Formula  Space group  Functional  Result
V2Pd5Pt5  C2/m, monoclinic  r²SCAN  C46 -1.5 GPa
Al5S8  F-43m, cubic  r²SCAN  occupation n_3p per Al atom 1.7; occupation n_3p per S atom 4.7; S 3p-band center vs. E_F (occupied states) -2.50 eV